## Pd8Ag (I4/mmm)
DFT-r2SCAN results
density: 11.66 g/cm³
energy above competing phases: 13 meV/atom
cohesive energy: 3.97 eV/atom
states at Fermi level: 1.37 per eV per atom

## SnGeO4 (I-4)
r²SCAN+rVV10 results
density: 3.91 g/cm³
energy above competing phases: 323 meV/atom
cohesive energy: 4.76 eV/atom

## silicon sesquioxide (No. 167)
DFT-r2SCAN results
density: 2.27 g/cm³
energy above competing phases: 133 meV/atom
cohesive energy: 6.16 eV/atom

## Nb5Pd (No. 65), spin-restricted
DFT-r2SCAN results
density: 9.08 g/cm³
cohesive energy: 6.15 eV/atom
states at Fermi level: 1.081 per eV per atom

## glassy Zn0.59In0.41O1.2
r²SCAN+rVV10 results
remark: a learned potential made the glass
density: 6.164 g/cm³
Young's modulus: 99.579 GPa
mean coordination of the cations: 4.701
mean bond length: 2.064 Å
formation energy: -1.635 eV/atom

## Sr2NiGe3 (No. 191)
DFT-r2SCAN results
density: 5.31 g/cm³
energy above competing phases: -14 meV/atom
cohesive energy: 3.93 eV/atom
states at Fermi level: 0.40 per eV per atom

## Co2Ir (No. 164)
DFT-r2SCAN results
density: 14.05 g/cm³
cohesive energy: 5.44 eV/atom
states at Fermi level: 0.90 per eV per atom

## Mo4Al3 (No. 191)
DFT-r2SCAN results
density: 7.421 g/cm³
mean distance to the nearest neighbour: 2.552 Å
lattice constant a: 5.000 Å
lattice constant c: 4.803 Å
mean distance from the Mo site to its first shell of neighbours: 2.915 Å